Calculated properties

compound & space group & method & result \\
\hline
SrCeN2 & R-3m & hybrid DFT (HSE06) & unit cell volume (hexagonal axes) 201.9 Å³; number of atoms in the cell 12 \\
NdCo9Si2 & I41/amd & DFT (r2SCAN) & unit cell volume 599.0 Å³; number of atoms in the cell 48 \\
La6Ag2Zn & P-3m1 & DFT (r2SCAN) & unit cell volume 274.5 Å³; number of formula units Z 1; volume per atom 30.50 Å³ \\
Pt6Pb4B & R-3m, No. 166 & DFT (PBE) & unit cell volume (hexagonal axes) 672.2 Å³; number of formula units Z 3; volume per atom 20.37 Å³ \\
nickel stannate & R32, No. 155 & hybrid DFT (HSE06) & unit cell volume (hexagonal axes) 332.7 Å³; number of atoms in the cell 30; volume per atom 11.09 Å³ \\
CuHgSI & Pna21, No. 33 & r2SCAN+rVV10 & unit cell volume 413.0 Å³; number of formula units Z 4; volume per atom 25.81 Å³ \\
Ti3InO & Cmcm, No. 63 & DFT (r2SCAN) & unit cell volume (20 atoms) 298.7 Å³ \\
InGaPBi & P3m1, No. 156 & SevenNet-l3i5 (machine-learned potential) & unit cell volume 119.1 Å³; number of formula units Z 1; volume per atom 29.78 Å³ \\
CdZn2S2Se & R3m, No. 160 & vdW-DF-cx & unit cell volume (hexagonal axes) 407.8 Å³; number of formula units Z 3; volume per atom 22.66 Å³ \\
Ta5VBi2 & I4/mcm & r2SCAN+rVV10 & unit cell volume 608.3 Å³; number of atoms in the cell 32 \\
CoCu & P3m1, No. 156 & DFT (PBE) & unit cell volume 45.72 Å³; number of formula units Z 2 \\
SbGaSeTe2 & R3m & rev-vdW-DF2 & unit cell volume (hexagonal axes, 15 atoms) 421.7 Å³; volume per atom 28.12 Å³ \\
In2AlSb3 & Cm, No. 8 & rev-vdW-DF2 & unit cell volume 411.2 Å³; number of formula units Z 2; volume per atom 34.27 Å³ \\
Ba4SnGeSeS7 & P1 & optB88-vdW & unit cell volume (14 atoms) 418.6 Å³ \\
Fe2PtCu8 & C2/m, No. 12 & DFT (r2SCAN) & unit cell volume 265.1 Å³; number of atoms in the cell 22; volume per atom 12.05 Å³ \\
RbYSeTe & R3m, No. 160 & PET-MAD-S 1.6 (machine-learned potential) & unit cell volume (hexagonal axes) 407.6 Å³; number of atoms in the cell 12; volume per atom 33.97 Å³ \\
Ti8AsP3Sb4 & I4/mmm, No. 139 & DFT (PBEsol) & unit cell volume 589.8 Å³; number of atoms in the cell 32 \\
CuPdO3 & P-1, No. 2 & DFT (r2SCAN) & unit cell volume (Z = 2) 104.9 Å³ \\
CeSn3 & Pm-3m, No. 221 & r2SCAN, at 300 K with vibrations & unit cell volume (Z = 1) 108.1 Å³ \\
MgBe2N2 & P-3m1, No. 164 & r2SCAN+rVV10 & unit cell volume (Z = 1) 37.70 Å³ \\
ordered Zn0.25Hg0.75Te & P-43m, No. 215 & MACE-MPA-0 (machine-learned potential) & unit cell volume 281.3 Å³; number of atoms in the cell 8 \\
In2GaN3 & P-3m1 & PET-OMat-S+D3(BJ) (machine-learned potential) & unit cell volume (Z = 1) 70.05 Å³ \\
Al7P2As4Sb & R3m, No. 160 & PET-OMAD-S (machine-learned potential) & unit cell volume (hexagonal axes) 963.5 Å³; number of atoms in the cell 42 \\
Rh5Pt4 & I4/mmm, No. 139 & DFT (r2SCAN) & unit cell volume 260.3 Å³; number of formula units Z 2 \\
Ba2Au & Fd-3m & DFT (PBEsol) & unit cell volume 2273 Å³; number of formula units Z 16 \\
BaSrMg12Zn8 & P-6m2, No. 187 & BEEF-vdW & unit cell volume (22 atoms) 491.8 Å³ \\
Ti3Nb2Ru5 & P2/m, No. 10 & MACE-MPA-0 (machine-learned potential) & unit cell volume 151.5 Å³; number of formula units Z 1; volume per atom 15.15 Å³ \\
SnTe3 & P4/nmm, No. 129 & DFT (r2SCAN) & unit cell volume (Z = 2) 258.7 Å³ \\
Ag2ZnGeTe4 & I-4, No. 82 & r2SCAN+rVV10 & unit cell volume (Z = 2) 479.5 Å³; volume per atom 29.97 Å³ \\
CsTiI3 & P63/mmc, No. 194 & r2SCAN+rVV10 & unit cell volume 388.3 Å³; number of atoms in the cell 10; volume per atom 38.83 Å³ \\
C20H16Br2 & P-1, No. 2 & PET-OMat-S+D3(BJ) (machine-learned potential) & unit cell volume 390.3 Å³; number of formula units Z 1; volume per atom 10.27 Å³ \\
CdBe2Zn2Se5 & R3m & DFT (PBEsol) & unit cell volume (hexagonal axes, Z = 3) 634.6 Å³ \\